Calculated properties

Crystal  Space group  Functional  Result
WS$_{2}$O  P4/mmm, #123  SOGGA  volume of the unit cell 81.89 Å³; number of atoms in the cell 4
Ni$_{2}$GeS$_{4}$  Fd-3m, #227  PET-OMat-S (machine-learned potential)  unit cell volume 963.2 Å³; number of atoms in the cell 56
GaAlP2  P3m1  r2SCAN+D4  unit cell volume 80.72 Å³; number of formula units Z 1
monoclinic CdSiO$_{3}$  -  r2SCANh  conventional cell volume 758.4 Å³; number of formula units Z 12
B2 NiTi  -  rev-vdW-DF2  volume of the unit cell (2 atoms) 26.68 Å³
C15 Pt$_{2}$Tm  -  BEEF-vdW  unit cell volume (24 atoms) 453.1 Å³; volume per atom 18.88 Å³
BiNa$_{2}$KF$_{6}$  R3, #146  r²SCAN  volume of the unit cell (hexagonal axes) 474.6 Å³; number of atoms in the cell 30
GaIrBa  P4/nmm, #129  r2SCAN+rVV10  unit cell volume 156.7 Å³; number of atoms in the cell 6
GeHg$_{2}$SnO$_{5}$  P3m1, #156  PBE+D3(BJ)  cell volume 133.0 Å³; number of formula units Z 1
Ag$_{2}$HfMg  Fm-3m, #225  r²SCAN  conventional cell volume 295.5 Å³; number of atoms in the cell 16
HfSnK$_{2}$Se$_{4}$  Imma, #74  PET-OMat-S (machine-learned potential)  cell volume 916.3 Å³; number of formula units Z 4
ReTa  P4/nmm, #129  PET-OMAD-S (machine-learned potential)  volume of the conventional unit cell 63.97 Å³; number of atoms in the cell 4
Zn$_{7}$S$_{3}$Te$_{4}$  Imm2, #44  Stillinger-Weber (force field)  conventional cell volume 690.4 Å³; number of formula units Z 2
ZrScRh10  C2/m  HSEsol  unit cell volume 338.0 Å³; number of formula units Z 2
CuAl$_{2}$  P-3m1, #164  LDA  cell volume 41.62 Å³; number of formula units Z 1
HgSn3S4  R-3m  MACE-MPA-0 (machine-learned potential)  unit-cell volume (hexagonal axes, Z = 3) 575.7 Å³; volume per atom 23.99 Å³
GaPdU  P-62m, #189  GGA-PBE  volume of the unit cell 175.3 Å³; number of formula units Z 3
Ta$_{2}$HfC$_{3}$  I4/mmm, #139  r²SCAN  unit cell volume 138.1 Å³; number of formula units Z 2
MnLiGe$_{2}$O$_{6}$  Pmna, #53  r2SCAN+U+rVV10  unit cell volume 222.6 Å³; number of atoms in the cell 20; volume per atom 11.13 Å³
MnNi  P4/mmm, #123  MEAM (force field)  volume of the unit cell 23.40 Å³; number of formula units Z 1; volume per atom 11.70 Å³
zinc blende AlP  -  MACE-MPA-0 (machine-learned potential)  conventional cell volume (Z = 4) 165.4 Å³
In$_{2}$SeS  R3m, #160  PBE+D3(BJ)  conventional cell volume (hexagonal axes) 330.0 Å³; number of formula units Z 3
HfZrN2  P-6m2  MACE-MPA-0 (machine-learned potential)  volume of the conventional unit cell 47.83 Å³; number of formula units Z 1
Ag$_{2}$CuCo$_{7}$  Amm2, #38  r²SCAN  unit-cell volume (Z = 2) 251.1 Å³; volume per atom 12.55 Å³
Cs$_{2}$Mg$_{2}$SbBi  P4mm, #99  optPBE-vdW  cell volume (Z = 1) 228.4 Å³
Ni$_{2}$MoW$_{5}$  P-4m2, #115  PET-OMat-S (machine-learned potential)  cell volume 119.0 Å³; number of formula units Z 1; volume per atom 14.87 Å³
Sr$_{3}$As$_{4}$  Fdd2, #43  r2SCAN+rVV10  volume of the unit cell 1584 Å³; number of atoms in the cell 56
Ti$_{2}$NbO$_{6}$  P312, #149  GGA-PBEsol  unit cell volume (Z = 1) 95.37 Å³
cubic SnMg$_{2}$  -  AM05  cell volume V (Z = 4) 310.3 Å³
HfAl$_{2}$SnO$_{6}$  P4/mmm, #123  MACE-MPA-0 (machine-learned potential)  volume of the unit cell 103.6 Å³; number of formula units Z 1
Bi$_{2}$S$_{2}$Se  R-3m, #166  r2SCAN+D3(BJ)  volume of the unit cell (hexagonal axes) 406.0 Å³; number of formula units Z 3
CuMoNb$_{2}$  P4/mmm, #123  LDA  volume of the conventional unit cell 60.97 Å³; number of formula units Z 1; volume per atom 15.24 Å³